Simulation summary

1. O4 Ru1 (No. 15): G0W0+BSE energy of the lowest bright exciton 3.742 eV
2. Br1 Cs1 O6 Pd1 (No. 149), on the lattice of CsPdO6I: HSE06+BSE energy of the lowest bright exciton 2.200 eV
3. C10H14O4Pt (No. 2), at 2 GPa: HSE06+BSE energy of the lowest bright exciton 2.909 eV